DFT results

Calculations on tetragonal Au₂Cu (space group I4/mmm) with r2SCAN meta-GGA yield a resistivity × MFP, worst axis of 9.31 ×10⁻¹⁶ Ω m².

With r2SCAN meta-GGA, we obtain for tetragonal Al₂Fe₄Mn₂C (space group P4/mmm) a resistivity × MFP, worst axis of 14.4 ×10⁻¹⁶ Ω m² and a transport spin polarization P_t of 51 %.

With r2SCAN meta-GGA, we obtain for orthorhombic Ir₃NiLa₄ (space group Pmm2) a resistivity × MFP, worst axis of 24.5 ×10⁻¹⁶ Ω m².

Calculations on orthorhombic InAg₂Ca₂ (space group Immm) with r2SCAN meta-GGA yield a resistivity × MFP, worst axis of 28.0 ×10⁻¹⁶ Ω m².

Calculations on Zr2TiAuN (space group P4/mmm) with r2SCAN meta-GGA yield a resistivity × MFP, worst axis of 22.8 ×10⁻¹⁶ Ω m².

Calculations on ScZrGa (space group I4mm) with r2SCAN meta-GGA yield a resistivity × MFP, worst axis of 31.8 ×10⁻¹⁶ Ω m².

Calculations on tetragonal Cu₃NiMg₄ (space group P4/mmm) with r2SCAN meta-GGA yield a resistivity × MFP, worst axis of 10.1 ×10⁻¹⁶ Ω m².

With r2SCAN meta-GGA, we obtain for orthorhombic AuPt₃Th₄ (space group Imm2) a resistivity × MFP, worst axis of 18.9 ×10⁻¹⁶ Ω m².

Calculations on tetragonal Co₂TmGe₂ (space group I4/mmm) with r2SCAN meta-GGA yield a resistivity × MFP, worst axis of 24.4 ×10⁻¹⁶ Ω m².

With r2SCAN meta-GGA, we obtain for hexagonal Al₉RhBa (space group P6₃/mmc) a resistivity × MFP, worst axis of 21.9 ×10⁻¹⁶ Ω m².

Calculations on YMg2Pd5 (space group I4/mmm) with r2SCAN meta-GGA yield a resistivity × MFP, worst axis of 18.0 ×10⁻¹⁶ Ω m².

Calculations on monoclinic SnCr₅Se₈ (space group Cm) with r2SCAN meta-GGA yield a resistivity × MFP, worst axis of 445 ×10⁻¹⁶ Ω m² and a transport spin polarization P_t of 100 %.

Calculations on tetragonal CuPt₉Y₂ (space group P4/mmm) with r2SCAN meta-GGA yield a resistivity × MFP, worst axis of 21.6 ×10⁻¹⁶ Ω m².

With r2SCAN meta-GGA, we obtain for monoclinic Ir₄Ru₃Fe (space group C2/m) a resistivity × MFP, worst axis of 11.7 ×10⁻¹⁶ Ω m².

Calculations on trigonal AuNiAs₂ (space group P3̄m1) with r2SCAN meta-GGA yield a resistivity × MFP, worst axis of 16.2 ×10⁻¹⁶ Ω m².

Calculations on tetragonal AgPt₃Sr₂Ge₄ (space group P4̄m2) with r2SCAN meta-GGA yield a resistivity × MFP, worst axis of 40.3 ×10⁻¹⁶ Ω m².